Computed values

tetragonal AgPd4Ba2Ge3 (P-4m2, tetragonal) by r2SCAN => shear modulus 20.6 GPa, E-modulus 57.0 GPa, Poisson's ratio (μ) 0.39, volumetric mass density 7.96 g/cm3, bulk modulus under hydrostatic loading 83.7 GPa, universal anisotropy index (5G_V/GR + KV/KR − 6) 1.0
monoclinic Mn2Ge3O8 (C2/m, monoclinic) by r2SCAN+U => electron effective mass m* 0.34 m0
trigonal Ga2Zn2MgLa (P-3m1, trigonal) by r2SCAN => Vzz(Ga) 6.26 ×10²¹ V/m², quadrupole asymmetry parameter for gallium 0.00, absolute value of the nuclear quadrupole coupling constant of gallium 25.9 MHz, max. NQR freq. (Ga) 12.9 MHz
P63mc CdS(11-20) on P42/nmc HgI2(001) by r2SCAN+rVV10 with HSE06 band edges => valence band lineup (film measured from the substrate) -0.243 eV, conduction band lineup (film measured from the substrate) 0.180 eV